DFT results

AlInGaBSb3As (space group Pm) by LAK → mean density of states in a window of roughly ±0.4 eV centred on E_F 0.067 states/eV per atom